First-principles data

ringwoodite (magnesium orthosilicate) was studied in PBEsol, where its unit cell volume equals 531.2 Å³, its number of atoms in the cell equals 56 and its volume per atom equals 9.485 Å³. TlPdY in P6̄2m was studied in PET-MAD-S 1.6 (machine-learned potential), where its unit cell volume (Z = 3) equals 200.1 Å³. Within r2SCAN, Al₂RuFe in I4/mmm is found to have a unit cell volume (8 atoms) of 104.5 Å³. MgB₂ZrO₆ in R3̄ was studied in PBE, where its unit cell volume (hexagonal axes) equals 309.8 Å³ and its number of formula units Z equals 3. Within r2SCAN+rVV10, PtCdCl₆ in R3 is found to have a unit cell volume (hexagonal axes, 24 atoms) of 592.1 Å³. Within r2SCAN, In₂Ca₃O₆ in I4/mmm is found to have a unit cell volume (22 atoms) of 318.5 Å³. Within r2SCAN+rVV10, In₄PdLa in Cmcm is found to have a unit cell volume of 569.2 Å³ and a number of formula units Z of 4. Within PET-MAD-S 1.6 (machine-learned potential), VNaN₂ in Fd3̄m is found to have a unit cell volume (32 atoms) of 545.8 Å³ and a volume per atom of 17.06 Å³. Within vdW-DF-cx, C15 Co₂Zr in Fd3̄m is found to have a unit cell volume of 317.0 Å³ and a number of atoms in the cell of 24. GaAlN2 in P3m1 was studied in r2SCAN, where its unit cell volume (4 atoms) equals 43.58 Å³. Within PBEsol, Al2B in R-3m is found to have a unit cell volume (hexagonal axes, 18 atoms) of 228.1 Å³. CdCu3SnSiO8 in R3m was studied in PET-OMat-S (machine-learned potential), where its unit cell volume (hexagonal axes, Z = 3) equals 489.9 Å³ and its volume per atom equals 11.66 Å³. GaPtNb in F4̄3m was studied in PET-OMat-S (machine-learned potential), where its unit cell volume (12 atoms) equals 224.5 Å³. LuBa₂O₅ in P2/c was studied in r2SCAN, where its unit cell volume equals 1097 Å³ and its number of formula units Z equals 8. AlZrAu₂ in Fm3̄m was studied in r2SCAN, where its unit cell volume (Z = 4) equals 288.8 Å³ and its volume per atom equals 18.05 Å³. RuNb₃ in Immm was studied in PBEsol, where its unit cell volume equals 131.0 Å³, its number of atoms in the cell equals 8 and its volume per atom equals 16.38 Å³.